DFT results

* hexagonal MnTe₂ in P6₃/mmc, No. 194: r²SCAN+rVV10 (remark: not the ground state) unit cell volume (Z = 2) 159.8 Å³, volume per atom 26.63 Å³